DFT results

Tl3MnBr6 (P-1, No. 2); r2SCAN+U+rVV10; total magnetic moment 0.00 μB/formula unit
AgVI4 (C2); LDA; total magnetic moment 0.00 μB/formula unit
V2Sn2S5Se3 (Pm, No. 6); HLE17 (remark: another spin order may be lower); total magnetic moment 2.11 μB/formula unit
TiSi2O6 (I4/mmm, No. 139); PBE; total magnetic moment 0.00 μB/formula unit
AlInGa2Cu2O8 (Pm, No. 6); PBE (remark: another spin order may be lower); total magnetic moment 1.92 μB/formula unit
Zr2InN (R-3m); r²SCAN; total magnetic moment 0.00 μB/formula unit
Pd5Mn (Cmmm, No. 65); r²SCAN; total magnetic moment 5.70 μB/formula unit
Y3MgCo8 (R3m, No. 160); r²SCAN; total magnetic moment 9.85 μB/formula unit
Ag2CoSiTe4 (I-42m, No. 121); HSE06 (remark: another spin order may be lower); total magnetic moment 3.00 μB/formula unit
Nb2SiO5 (P-1, No. 2); r²SCAN; total magnetic moment 0.00 μB/formula unit
Sr2BN2F (Pnma, No. 62); HSE06; total magnetic moment 0.00 μB/formula unit
KSm2CuSe4 (Cmcm); r²SCAN (remark: 4f moments left out); total magnetic moment 0.00 μB/formula unit